## ScTiSn (space group P4/nmm)
r2SCAN results
NN Ti–Sn separation: 2.91 Å
NN Sc–Sn separation: 2.96 Å

## layered monoclinic germanium diselenide, p-type carriers
r2SCAN + SOC results
(S²σ/τ)_max at T = 300 K: 6.5 ×10¹⁰ W/(m K² s)
(S²σ/τ)_max at T = 600 K: 8.3 ×10¹⁰ W/(m K² s)
(S²σ/τ)_max at T = 900 K: 7.9 ×10¹⁰ W/(m K² s)

## La-Zn-Ga compound La5ZnGa4 (space group P4/mmm, #123)
r2SCAN results
G-modulus: 26.6 GPa
Young modulus: 68.4 GPa
negative ratio of transverse to axial strain: 0.29
density: 6.44 g/cm3
inverse volume compressibility: 53.7 GPa
universal anisotropy: 1.1

## bismuth tungstate (Bi2WO6) (space group C2/m, #12)
r2SCAN shifted to the HSE06 gap results
optical absorption edge at 1 μm⁻¹ (direct transitions only): 3.62 eV
computed excess of the optical onset over the energy gap: 0.42 eV
optical absorption edge at 10 μm⁻¹ (direct transitions only): 4.11 eV
direct-transition absorption coefficient α(589 nm): 0.00 per μm
ideal PCE at 0.5 μm absorber thickness (direct transitions only): 1.1 %

## Zr2N2S (space group P-3m1, #164)
HSE06 results
total magnetic moment per atom: 0.00 Bohr magnetons per atom

## Ruddlesden–Popper Ba3Sn2O7, at T = 600 K
r2SCAN results
lattice thermal conductivity κL in the a direction: 3.1 W/m·K
lattice thermal conductivity along the b axis: 3.1 W/m·K
lattice thermal conductivity κl in the c direction: 1.8 W/m·K

## Pd-Au-Sn compound Pd5AuSn3 (space group P63/mcm, #193)
HSE06 results
formation energy per atom: -0.64 eV atom⁻¹

## Na2WTe4O12 (space group C2/c, #15)
r2SCAN+rVV10 results
formation energy per atom: -1.59 eV atom⁻¹

## barium strontium tantalum oxide (Ba3SrTa2O9) (space group P-3m1, #164), (0001)-plane biaxial strain: -1%
PBEsol results
strain energy: 1.820 meV/atom
mean in-plane stress (negative in compression): -1.918 GPa

## Be2PN3 (space group Cmc21, #36), vacancy on the Be sublattice
r2SCAN with HSE06 band edges results
no. of unpaired electrons for defect charge -1: 1
no. of unpaired electrons for defect charge -2: 0.00

## Tb-Co-Ga compound Tb4Co3Ga16 (space group P4/mmm, #123)
r2SCAN results
ratio of absorption cross-section to particle volume for a small sphere suspended in water at wavelengths of 400 to 700 nm: 9.5 μm²/μm³
ratio of absorption cross-section to particle volume for a small sphere suspended in water at wavelengths of 700 to 1350 nm: 3.3 μm²/μm³

## Ge(BF4)2 (space group C2, #5)
r2SCAN and r2SCAN+rVV10 results
remark: signs depend on the cell's orientation
electronic contribution to the Pockels coefficient r61: -0.10 pm/V
electronic contribution to the Pockels coefficient r41: -0.44 pm/V
electronic contribution to the Pockels coefficient r43: 0.24 pm/V
electronic contribution to the Pockels coefficient r63: -0.43 pm/V
electronic contribution to the Pockels coefficient r32: 0.22 pm/V
electronic contribution to the Pockels coefficient r22: -0.32 pm/V

## Na2LaO6I (space group R-3, #148)
HSE06+BSE results
remark: doubtful
lowest direct exciton binding energy: 1.671 eV
n at 589 nm including e–h interaction: 1.907

## fluorite-type cobalt disilicide (space group Fm-3m, #225), (110) surface plane, treated as non-magnetic
r2SCAN results
work function Φ: 5.00 eV
expt.: CoSi2 (Fm-3m): work function = 4.62 eV (polycrystal)

## PdAs2O6 (space group P-31m), at 300 K
r2SCAN results
median mean free path Λ of thermal energy carriers: 81 nm
median group speed of heat-conducting phonon modes: 3.6 km s⁻¹
median lifetime of heat-carrying phonons: 20 ps

## gallium chromium oxide (Ga2Cr4O9) (space group P-3c1, #165)
r2SCAN+U results
hole effective mass mh* in the (001) plane: 5.5 mₑ

## antiferrodistortive strontium titanate, substitutional Na impurity at the Sr site
r2SCAN, against HSE06's band edges results
donor ionisation energy (EC − ED): 2.90 eV
acceptor transition level relative to the valence band maximum: 0.49 eV
depth ΔE of the deepest defect level from the closer of Ec and Ev: 0.49 eV

## calcium cerium neptunium nitride (Ca4Ce3NpN8) (space group R-3m, #166)
r2SCAN results
energy above the convex hull: 1 meV/atom
cohesive energy per atom: 5.45 eV atom⁻¹
density: 6.19 g/cm3
formation energy with SOC: -1.521 eV atom⁻¹

## bismuth zirconium oxide (BiZrO4) (space group Cmmm, #65)
r2SCAN results
remark: metallic, and in good metals electrons carry most of the heat
K/G: 2.29
longitudinal sound velocity: 6.05 km s⁻¹
transverse acoustic velocity: 3.18 km s⁻¹
average speed of sound: 3.55 km s⁻¹
characteristic Debye temperature Θ: 438 K
κph,min: 1.2 W/m·K

## Pd-Pt-In compound Pd6PtIn (space group C2/m, #12)
r2SCAN results
colour parameter L*: 85
CIE 1976 a* coordinate: 1
b* value: 4

## GdZnAsO (space group P4/nmm, #129), (101) surface plane, outermost layer Gd, subsurface ZnO, from the bulk band edges
HSE06 results
E_vac − E_CBM: 1.47 eV

## SiC (space group P3m1), interstitial H, in the growth that favours it most
r2SCAN with HSE06 band edges results
E_form (EF at midgap): 2.62 eV

## Y6ZnSe3S2 (space group C2/m, #12)
r2SCAN results
interband contribution to ε2 at 3 eV: 4.7
interband contribution to ε2 at 5 eV: 4.7

## C24H18N6 (space group P-1)
Hartree-Fock results
computed lowest direct band-gap energy E_dir: 5.456 eV